Computed values

* rhombohedral Zn5CdMgO7 [R3m], at 5 GPa: r²SCAN dilatation ΔV/V -3.313 %
* TeO2 [Fdd2], at 15 GPa: HSE dilatation ΔV/V -21.84 %
* tetragonal Zn2MgO3 [I-4m2], at 15 GPa: r²SCAN dilatation ΔV/V -8.393 %
* trigonal ordered ZrS0.5Se0.5Te [P3m1], at 0.5 GPa: r²SCAN+D3(BJ) dilatation ΔV/V -1.708 %
* rhombohedral Pt2S3 [R-3m], at 1.5 GPa: r²SCAN+D3(BJ) dilatation ΔV/V -2.988 %